DFT results

According to PBEsol+DMFT, TiNiAl4 [Amm2] has a γ$_{el}$ of 9.036 mJ/(mol K²).

At the PBEsol+DMFT level, tetragonal CrLi$_{2}$NaO$_{4}$ [#121] shows a γ$_{el}$ of 65.776 mJ/(mol K²).